CuAlZrS₄ [Imma, #74]
functional: r2SCAN
E above hull: 46 meV atom⁻¹
energy of cohesion: 4.85 eV atom⁻¹
crystallographic density D_x: 3.86 g/cc

amorphous Hf–Ti–Zr–O (18 at.% Hf, 8 at.% Ti, 7.3 at.% Zr and 66.7 at.% O)
functional: r2SCAN+rVV10
remark: a learned potential made the glass
phonon heat capacity C_v(500 K) in the harmonic approximation: 0.416 kJ/(kg K)
phonon heat capacity C_v(600 K) in the harmonic approximation: 0.430 kJ/(kg K)

AgAuZn2 [P4/mmm]
functional: r2SCAN
principal EFG component V_zz at the Ag site: 1.66 ×10²¹ V/m²
EFG asymmetry parameter η at the Ag site: 0.00
principal EFG component V_zz at the Zn site: -0.91 ×10²¹ V/m²
EFG asymmetry parameter η at the Zn site: 0.84
Zn quadrupolar coupling magnitude: 2.68 MHz
Zn NQR frequency ν_NQR (highest line): 0.728 MHz

Fe2NiSi [F-43m]
functional: r2SCAN
formation enthalpy: -0.30 eV atom⁻¹

Sr6Ni2RuO12 [C2/m]
functional: r2SCAN+U
C44: 64.3 GPa
C55: 62.7 GPa
C66: 68.3 GPa
C15: -0.6 GPa
C25: -0.3 GPa
C35: 0.5 GPa

Ce₆RuBr₁₀ [P-1, #2]
functional: r2SCAN+U
total magnetic moment per atom: 0.00 μ_B/atom

Rh2MnAl [P4/mmm]
functional: WC
electronic density of states near the Fermi level (within about 0.2 eV): 0.474 states/eV per atom
Fermi velocity averaged over the Fermi surface: 2.970 10⁵ m/s
spin polarization near the Fermi level: 74.14 %
highest spin magnetic moment among all atomic sites: 3.435 μB

SbSe [Imm2], -1.5% biaxial strain in the (010) plane
functional: r2SCAN+D3(BJ)
cell parameter a: 3.866 angstrom
lattice parameter b: 14.36 angstrom
c-axis lattice parameter: 4.082 angstrom
crystallographic density D_x: 5.883 g/cc
average distance from each atom to its closest neighbor: 2.666 angstrom
minimum distance from Sb to its nearest neighbors: 2.666 angstrom

SrPd₃In₂ [P6/mmm, #191]
functional: r2SCAN+rVV10
G: 48 GPa
Young's modulus of elasticity: 124 GPa

K2PdAs2 [Cmcm]
functional: r2SCAN
G: 12 GPa
Young's modulus of elasticity: 32 GPa

SrYAgS3 [C2/m], electrons
functional: r2SCAN + spin-orbit coupling
Seebeck coefficient S at T = 900 K and doping concentration 1e+18 cm⁻³: -551 uV/K
Seebeck coefficient S at T = 900 K and doping concentration 1e+19 cm⁻³: -357 uV/K
Seebeck coefficient S at T = 900 K and doping concentration 1e+20 cm⁻³: -173 uV/K

ZnLaRu₂Ge₂ [P4mm, #99]
functional: r2SCAN+rVV10
formation enthalpy: -0.46 eV atom⁻¹

Ga₇BN₈ [Cm, #8]
functional: r2SCAN
C44: 123 GPa
C55: 107 GPa
C66: 105 GPa
C15: 2.2 GPa
C25: 7.1 GPa
C35: -2.3 GPa

alpha-ADN ((NH₄)(N₃O₄))
functional: r2SCAN + spin-orbit coupling
spin splitting of the valence band: 0.00 meV
valence-band spin-splitting constant: 0.00 eV Å
conduction band spin-splitting energy: 0.00 meV
linear spin-splitting coefficient of the conduction band: 0.00 eV Å

W₇Mo₅ [C2/m, #12]
functional: r2SCAN
cell parameter a: 13.41 angstrom
lattice parameter b: 3.161 angstrom
c-axis lattice parameter: 8.939 angstrom
crystallographic density D_x: 15.48 g/cc
average distance from each atom to its closest neighbor: 2.735 angstrom
lattice parameter β (conventional cell): 90.02 deg

Hf2Zr2Hg2C3 [P-3m1]
functional: r2SCAN
crystallographic density D_x: 11.26 g/cc
energy above the convex hull of competing phases: 13 meV atom⁻¹
energy of cohesion: 6.14 eV atom⁻¹
electronic density of states at the Fermi level N(E_F): 0.30 per eV per atom

C₆H₅O₄N₃ [P2₁/c, #14], (001) surface plane
functional: r2SCAN+rVV10
surface energy σ: 0.13 J m⁻²

Zr₂IrIn [P4/mmm, #123]
functional: r2SCAN
total DOS at the Fermi energy calculated with SOC: 0.54 per eV per atom

Ag₄Zn₃Al₂ [P-1, #2]
functional: r2SCAN
absorptive part of the interband relative permittivity at 0.5 eV: 56
absorptive part of the interband relative permittivity at 0.75 eV: 42
absorptive part of the interband relative permittivity at 1 eV: 32
absorptive part of the interband relative permittivity at 1.25 eV: 27
absorptive part of the interband relative permittivity at 1.5 eV: 27
absorptive part of the interband relative permittivity at 2 eV: 26

LaTa₂Ru₃ [P4/mmm, #123], neutral interstitial Ru (Ruᵢ), calculated in a cell of 24 atoms
functional: PBEsol
electronic density of states near the Fermi level (within about 0.4 eV): 0.645 states/eV per atom

Li₂CdI₄ [P-42m, #111]
functional: LDA
lowest Γ-point phonon frequency excluding acoustic modes (imaginary reported as negative): 38.00 cm-1
average electronic part of the relative permittivity: 4.178
orientationally averaged refractive index in the long-wavelength limit: 2.044
linear birefringence (e-ray index minus o-ray index): -0.018

Y₅In₄ [P6₃/mcm, #193]
functional: r2SCAN
G: 34.2 GPa
Young's modulus of elasticity: 85.9 GPa
Poisson's ratio: 0.26
crystallographic density D_x: 6.01 g/cc
K: 57.9 GPa
universal anisotropic index: 0.09

Ag₂HgSnS₂TeSe [P1, #1]
functional: PBEsol
v_t (polycrystal): 1.491 km/s
Debye temperature from elastic constants: 167.5 K

Ni2In-type CaH₂ [P6₃/mmc, #194], initial space group Cmcm
functional: SevenNet-l3i5 (machine-learned potential)
formation enthalpy: -0.49 eV atom⁻¹
measured: CaH2 (Pnma): formation enthalpy = -186.2 kJ/mol (298 K)